* NbSnSe4 (space group C2/m), two-dimensional structure, 1 monolayer: r2SCAN+D3(BJ) cleavage energy E_cl 0.36 J m-2
* Hf2PtSe4Te2 (space group Cm), sheet, 2 layers: PET-MAD-S 1.6+D3(BJ) (machine-learned potential) cleavage energy E_cl 0.40 J m-2